formula, symmetry, functional, theoretical band gap [eV], experimental value
AlGa2BSb4, "P-42m, No. 111", B3PW91, 0.92, -
heptachromium tricarbide, "Pnma, No. 62", r2SCAN+D4, 0.00, "Cr7C3 (hexagonal, P63mc): band gap 0 eV (metallic, no gap)"
fluorite-type lead(IV) oxide, -, WC, 0.00, "PbO2 (β, P42/mnm): optical gap 1.7 eV"
TiLaN2, "Pmmn, No. 59", HSE06, 0.00, -